Crystal; Symmetry; System; Method; Electronic heat capacity coefficient γ [mJ/(mol K²)]
hexagonal PtNi5; P-6m2; under biaxial strain of +0.75% in the (0001) plane; PBEsol+DMFT; 150.84
Pt4Ni4Ga; -; (100) film, about 8 Å thick (on the ordered crystal's own axes), with Au for the outermost Ni; PBEsol+DMFT; 27.450
orthorhombic VPSe; Immm; under biaxial strain of +0.75% in the (001) plane; PBEsol+DMFT; 12.387
tetragonal CaTiPt2Al; I-4m2; -; PBEsol+DMFT; 11.325
trigonal WVS3Se; P3m1; +1.5% equibiaxial strain in (0001), other strain components zero; PBEsol+DMFT; 13.422
cubic TaRuPt4; F-43m; -; PBEsol+DMFT; 30.078
orthorhombic VSnS3Se; Ima2; under biaxial strain of -1% in the (001) plane; PBEsol+DMFT; 23.382
trigonal AuNiSb2; P-3m1; -; PBEsol+DMFT; 4.432